DFT results

intermetallic Ta$_{8}$Ir (R$\bar{3}$, No. 148), spin-orbit: if heavy by the bands' velocities (r2SCAN, with PBEsol's spin-orbit correction) -> r2SCAN plasma energy including any spin-orbit correction 4.87 eV
AlHf$_{2}$C MAX phase by the bands' velocities (r2SCAN, with PBEsol's spin-orbit correction) -> r2SCAN plasma energy including any spin-orbit correction 4.22 eV